According to MACE-MPA-0 (machine-learned potential), plattnerite (PbO₂) (+1.5% uniaxial strain along [100]) has a lowest Γ-point phonon frequency excluding acoustic modes (imaginary reported as negative) of 71.58 cm⁻¹.
According to HSE06+SOC, free holes in ordered InAs₀.₂₅P₀.₇₅ (space group P4̄3m, no. 215) has a thermoelectric power at 600 K and a carrier density of 1e+18 cm⁻³ of 591 μV K⁻¹, a thermoelectric power at 600 K and a carrier density of 1e+19 cm⁻³ of 395 μV K⁻¹, a thermoelectric power at 600 K and a carrier density of 1e+20 cm⁻³ of 214 μV K⁻¹ and a thermoelectric power at 600 K and a carrier density of 1e+21 cm⁻³ of 83 μV K⁻¹.
At the r²SCAN+U level, FeNiKF₆ (space group P312, no. 149) shows a mean combined spin moment of each Ni atom and the polarization it induces of 2 μ_B and a mean combined spin moment of each Fe atom and the polarization it induces of 5 μ_B.
At the HSE06 level, AlAg₂AsSe₄ (space group I4̄, no. 82) shows a theoretical Eg (direct) of 1.74 eV and a theoretical band gap with SOC of 1.43 eV.
At the r²SCAN with the coupling to phonons level, RuNiNdGe₂ (space group P4/nmm, no. 129) shows a r2SCAN Sommerfeld coefficient of 10.34 mJ/(mol K²).
According to HSE06, V₂HgO₂F₈ (space group P1̄, no. 2) has a theoretical band gap of 4.88 eV.
At the r²SCAN+rVV10 level, PbLiNaSe₂ (space group C2/m, no. 12) shows a principal component of the electric field gradient at the sodium site of 0.20 ×10²¹ V/m², an EFG asymmetry parameter η at the Na site of 0.56, an absolute value of eQV_zz/h at the sodium nucleus of 0.506 MHz, a position of the highest-frequency peak in the sodium NQR spectrum of 0.266 MHz, a principal component of the electric field gradient at the lithium site of 0.034 ×10²¹ V/m² and an EFG asymmetry parameter η at the Li site of 0.42.
According to r2SCAN, AuMgLiS₂ (space group Pccm, no. 49) has an absolute value of eQV_zz/h at the magnesium nucleus of 5.12 MHz, a position of the highest-frequency peak in the magnesium NQR spectrum of 1.47 MHz, a principal component of the electric field gradient at the sulfur site of 7.75 ×10²¹ V/m², an EFG asymmetry parameter η at the S site of 0.38, an absolute value of eQV_zz/h at the sulfur nucleus of 13.0 MHz and a position of the highest-frequency peak in the sulfur NQR spectrum of 6.66 MHz.
According to r²SCAN+rVV10, InNbBr6 (space group P312) has a ρ_calc of 4.52 g/cc, a decomposition energy ΔEd (compound minus competing phases) of 84 meV atom⁻¹ and an E_coh per atom of 3.26 eV atom⁻¹.
According to r2SCAN, the (110) facet of SnP (space group I4mm, no. 107) (SnP termination above SnP) has a specific surface energy of 0.50 J/m².
According to MACE-MPA-0 (machine-learned potential), Bi₈AuAg (space group C222, no. 21) has a shear modulus (VRH average) of 5.73 GPa, a Hill-averaged Young's modulus of 16.57 GPa, a Hill-averaged Poisson ratio of 0.445, a longitudinal wave velocity of the polycrystalline aggregate of 2.313 km/s, an aggregate shear-wave velocity VS of 0.730 km/s and a Debye temperature derived from elastic moduli of 79.19 K.
At the r2SCAN level, Ru₃Hf₂Sc (space group P3̄m1, no. 164) shows an enthalpy of formation of -0.82 eV atom⁻¹.